Calculated properties

IrSeI in F-43m was studied in r2SCAN+rVV10, where its calculated density equals 8.26 g/cm³, its energy relative to competing phases equals 46 meV/atom and its atomisation energy per atom equals 4.17 eV atom⁻¹.
Within r2SCAN+rVV10, Hg5O in P-3m1 is found to have a photon-energy span of the hyperbolic band of 0.05 eV, a metric chroma (C*) of 5, a L* value of 84, an a* of 3, a b* of 4 and a lowest principal plasma energy of 3.81 eV.
Within VASP (PBEsol with hybrid band edges), MoSe2 doped to 10^20 cm⁻³ with niobium and grown at 1100 °C with the anion chemical potential a fraction 0.65 of the way from the anion-poor to the anion-rich limit is found to have a log10 of the p-type carrier density in 1/cm³ of 19.07, a log₁₀ of the solute saturation concentration in cm⁻³ of 20.77 and a thermodynamic supersaturation of -0.573 eV.
Within r2SCAN, Li3Sn in R-3m is found to have a net magnetization of 0.00 μB/atom.
cubic boron monophosphide (+2.4% biaxial strain in the (001) plane, other dimensions held) was studied in GFN1-xTB (tight binding), where its theoretical band gap equals 1.87 eV. As measured, unstrained BP (zincblende, F-43m) has a band gap of 2.1 eV (300 K).
LaZnSb2 in P4/nmm was studied in r2SCAN+rVV10, where its calculated density equals 7.11 g/cm³, its energy relative to competing phases equals 66 meV/atom, its atomisation energy per atom equals 3.64 eV atom⁻¹ and its density of states at the Fermi level equals 0.36 per eV per atom.
Ba2FeRuO6 in R-3m was studied in r2SCAN+U, where its calculated density equals 6.43 g/cm³.
MgCoB in Pnma was studied in r2SCAN, where its solar absorptance of a flat surface equals 48 %, its plasmonic FOM (−Re ε/Im ε) at 250 nm equals 0.44, its reflectance R at λ = 250 nm equals 50 %, its light transmittance τ_v of a layer of thickness 10 nm under daylight illumination equals 27 %, its reflectance difference between polarizations at 250 nm equals 10 points and its principal plasma energy ratio ħω_p,mid/ħω_p,max equals 0.85.
TaGe3 in I4/mmm was studied in r2SCAN, where its heat of formation equals 0.37 eV atom⁻¹.
A two-dimensional structure of Ge2SSe in Pmc2_1 (1 layer) was studied in rev-vdW-DF2, where its cleavage energy equals 0.49 J m-2.
Within PBEsol, TiMoC in P3m1 is found to have a lowest ω_opt(Γ) (< 0 if imaginary) of 179.7 cm-1.
PdPtZn2Sb2 in P-4m2 was studied in r2SCAN, where its calculated density equals 9.83 g/cm³, its energy relative to competing phases equals 173 meV/atom, its atomisation energy per atom equals 3.29 eV atom⁻¹ and its density of states at the Fermi level equals 0.36 per eV per atom.
Within r2SCAN, Co2NiBeB2 in Cmcm is found to have a cell volume per atom of 7.9 Å^3/atom.
Within r2SCAN+U, Cs2LiFeO4 in I-4 is found to have a calculated density of 4.55 g/cm³.
CaCoSi in P4/nmm was studied in PBEsol with the coupling to phonons, where its linear specific heat coefficient equals 6.57 mJ/(mol K²).
LaYRh6H2 in Fm-3m was studied in isotropic Eliashberg theory in PBEsol, where its isotropic Eliashberg T_c equals 0.5 K.
SrTlPb in P63/mmc was studied in r2SCAN, where its solar absorptance of a flat surface equals 32 %, its plasmonic FOM (−Re ε/Im ε) at 300 nm equals 0.82, its reflectance R at λ = 300 nm equals 49 %, its light transmittance τ_v of a layer of thickness 10 nm under daylight illumination equals 22 %, its reflectance difference between polarizations at 300 nm equals 43 points and its principal plasma energy ratio ħω_p,mid/ħω_p,max equals 1.
Within r2SCAN+rVV10, HgSeO2F in P2_1/c is found to have a heat of formation of -0.98 eV atom⁻¹.
ZnAl3 in Pm-3m was studied in r2SCAN, where its calculated density equals 3.86 g/cm³, its energy relative to competing phases equals 40 meV/atom and its density of states at the Fermi level equals 0.36 per eV per atom.
Within r2SCAN, phenacite-type lithium zinc vanadate is found to have a heat of formation of -2.32 eV atom⁻¹.
CuIr in P4/mmm was studied in optB86b-vdW, where its (ρλ)_c equals 5.665 10⁻¹⁶ Ω m², its Hill-averaged Poisson ratio equals 0.360, its longitudinal wave velocity of the polycrystalline aggregate equals 4.592 km s⁻¹, its polycrystalline transverse sound velocity equals 2.150 km s⁻¹ and its θ_D from the mean sound velocity equals 304.6 K.
Ca2MnRuO6 in P2_1/c was studied in r2SCAN, where its calculated density equals 5.05 g/cm³, its energy relative to competing phases equals -1 meV/atom, its atomisation energy per atom equals 5.43 eV atom⁻¹ and its density of states at the Fermi level equals 0.17 per eV per atom.
Within r2SCAN+rVV10, HgZn2S3 in Imm2 is found to have a m_h* along the heaviest direction of 3.09 m_0, a vertical energy spacing from the valence band edge to the next band below of 0.08 eV, a closest approach in energy of the next band to the lowest conduction band in the vicinity of the CBM of 2.66 eV, a minimum energy spacing between the highest and second-highest valence bands near the band edge of 0.01 eV and an averaged effective mass of the heavier carrier type (electron or hole) of 0.65 m_0.
Within HSE06, HgSb2Se4 in C2/m is found to have a theoretical band gap of 1.18 eV.